LiSiB [P6_3mc, No. 186] by diffusion Monte Carlo on cohesion (with LDA's fixed nodes, against r2SCAN) => diffusion Monte Carlo correction to the cohesive energy -0.10 eV atom⁻¹